Q: What does r2SCAN meta-GGA give for LaLiO8W2 (P-1)?
A: The mean electron mass is 8.30 electron masses.

Q: What does BEEF-vdW give for Mg2In2S3Te2 (P-3m1)?
A: The mean electron mass is 0.35 electron masses.

Q: What does r²SCAN+U give for Nb2MoO6 (C2/m)?
A: The mean electron mass is 2.50 electron masses.

Q: What does AM05 give for AgCaFTe (P4/nmm) (uniaxially strained by +0.5% along [001])?
A: The mean electron mass is 0.21 electron masses.

Q: What does r²SCAN+rVV10 give for GeMg2Se4 (I-42m)?
A: The mean electron mass is 0.54 electron masses.

Task: estimate the TASK result for rocksalt AlN.
Answer: mean electron mass 0.33 electron masses

Q: What does HSE06 hybrid DFT give for AlAsGaIn2Sb3 (Cm)?
A: The mean electron mass is 0.05 electron masses.

Q: What does r²SCAN+U+rVV10 give for BiBr6KV (P-31c)?
A: The mean electron mass is 7.40 electron masses.

Q: What does r2SCAN meta-GGA give for Ba2C4N4O4 (P-1)?
A: The mean electron mass is 1.80 electron masses.

Q: What does r2SCAN meta-GGA give for Cs2Sr2(CO3)3 (I213)?
A: The mean electron mass is 1.50 electron masses.

Task: estimate the r²SCAN+rVV10 result for KNa3Se6Zr2 (C2/m).
Answer: mean electron mass 1.10 electron masses

Q: What does HSE06 hybrid DFT give for Cd3SnTe4 (I-42m) (remark: doubtful)?
A: The mean electron mass is 0.26 electron masses.

Q: What does TM give for RbK2NaBr4 (P2/m)?
A: The mean electron mass is 0.38 electron masses.

Task: estimate the r2SCAN meta-GGA result for Al2GaIn2Sb5 (I-4m2).
Answer: mean electron mass 0.06 electron masses

Task: estimate the r²SCAN+rVV10 result for C2H6TeSBr4 (P-1).
Answer: mean electron mass 0.67 electron masses

Q: What does r²SCAN+U give for Br9Li2Rb3U (P-3m1)?
A: The mean electron mass is 7.40 electron masses.

Task: estimate the TASK result for BaIn2O4 (R-3m) (in the BaBi2O4 lattice).
Answer: mean electron mass 0.45 electron masses

Task: estimate the r2SCAN meta-GGA result for YLuNb2O8 (P-1) (2 + 2 superlattice) (remark: doubtful).
Answer: mean electron mass 1.71 electron masses

Q: What does r2SCAN meta-GGA give for Ca11Fe2N10 (Cm)?
A: The mean electron mass is 3.30 electron masses.

Task: estimate the r2SCAN meta-GGA result for BaNd2S5Zn (I4/mcm).
Answer: mean electron mass 0.49 electron masses

Q: What does r2SCAN meta-GGA give for RbVO(P2O7) (P21/c)?
A: The mean electron mass is 11.00 electron masses.

Task: estimate the r2SCAN meta-GGA result for OSrTeZn (Cmc2_1).
Answer: mean electron mass 0.24 electron masses

Task: estimate the AK13 result for scheelite O4SrW (uniaxially strained by -1.5% along [110]) (remark: doubtful).
Answer: mean electron mass 4.22 electron masses

Q: What does r²SCAN+rVV10 give for TlPbSbCl6 (P-31c)?
A: The mean electron mass is 0.73 electron masses.

Task: estimate the r²SCAN+rVV10 result for CsLi2NbS4 (I-42m).
Answer: mean electron mass 1.60 electron masses

Q: What does r2SCAN meta-GGA give for CuGa2PS2 (I-4m2)?
A: The mean electron mass is 0.18 electron masses.

Q: What does r2SCAN meta-GGA give for B2H8KTl (R-3m)?
A: The mean electron mass is 0.87 electron masses.

Task: estimate the r²SCAN+U+rVV10 result for Cl6H2V (C2).
Answer: mean electron mass 14.00 electron masses

Q: What does r²SCAN+D3(BJ) give for Ga4In2S3Se2Te (Cm)?
A: The mean electron mass is 0.29 electron masses.

Q: What does r²SCAN+rVV10 give for KIO2Cl2 (Cmcm)?
A: The mean electron mass is 2.20 electron masses.

Task: estimate the r²SCAN+rVV10 result for SSm2Te2 (Cmcm).
Answer: mean electron mass 0.46 electron masses

Task: estimate the r²SCAN+rVV10 result for C16H18 (C2/c).
Answer: mean electron mass 2.30 electron masses